{"compound": "NaPt4As2", "space_group": "P4_2/mnm", "method": "r2SCAN meta-GGA", "total moment μ_tot [μB per formula unit]": 0.00}
{"compound": "CaPt5As", "space_group": "P4/mmm", "method": "r2SCAN meta-GGA", "total moment μ_tot [μB per formula unit]": 0.00}
{"compound": "K2NpF8", "space_group": "I4/mmm", "method": "r2SCAN meta-GGA", "total moment μ_tot [μB per formula unit]": 1.00}
{"compound": "Mn2Fe5Ni3", "space_group": "P2/m", "method": "PBEsol+SOC", "remark": "doubtful; another spin order may be lower", "total moment μ_tot [μB per formula unit]": 8.89}
{"compound": "AuNi2", "space_group": "I4/mmm", "method": "GGA-PBEsol", "remark": "another spin order may be lower", "total moment μ_tot [μB per formula unit]": 0.96}
{"compound": "Ga8SbAs7", "space_group": "P-42m", "method": "r2SCAN meta-GGA", "total moment μ_tot [μB per formula unit]": 0.00}
{"compound": "Cu4MnS4", "space_group": "I-42m", "method": "r2SCAN meta-GGA", "total moment μ_tot [μB per formula unit]": 3.00}
{"compound": "Sc2Co3Ni5", "space_group": "R-3m", "method": "r2SCAN meta-GGA", "remark": "the magnetic order is undecided", "total moment μ_tot [μB per formula unit]": 0.00}